Calculated properties

compound	symmetry	theory	min. optical phonon freq. [cm⁻¹]
K2VTe3O12	R-3m, #166	DFT-r2SCAN	41